Simulation summary

Within r2SCAN meta-GGA, Ti2GaC MAX phase (P63/mmc) is found to have a thermal pressure at 300 K (a) of 3.4 MPa/K, a thermal pressure at 300 K (b) of 3.4 MPa/K and a thermal pressure at 300 K (c) of 3.2 MPa/K.

Ga4BaO7 (P6_3/m) was studied in r2SCAN meta-GGA, where its thermal pressure at 300 K (a) equals 2.9 MPa/K, its thermal pressure at 300 K (b) equals 2.9 MPa/K and its thermal pressure at 300 K (c) equals 2.3 MPa/K.

Within r2SCAN+U, MnZnGeO4 (Pnma) is found to have a thermal pressure at 300 K (a) of 3.9 MPa/K, a thermal pressure at 300 K (b) of 3.6 MPa/K and a thermal pressure at 300 K (c) of 3.8 MPa/K.

Within r2SCAN meta-GGA, AlB2-type hafnium diboride is found to have a thermal pressure at 300 K (a) of 3.7 MPa/K, a thermal pressure at 300 K (b) of 3.7 MPa/K and a thermal pressure at 300 K (c) of 3.8 MPa/K.

AlGaP2 (R3m) was studied in r2SCAN meta-GGA, where its thermal pressure at 300 K (a) equals 1.2 MPa/K, its thermal pressure at 300 K (b) equals 1.2 MPa/K and its thermal pressure at 300 K (c) equals 1.1 MPa/K.

Within r2SCAN meta-GGA, Cu2SiS3 (Cmc2_1) is found to have a thermal pressure at 300 K (a) of 2.9 MPa/K, a thermal pressure at 300 K (b) of 3.0 MPa/K and a thermal pressure at 300 K (c) of 2.7 MPa/K.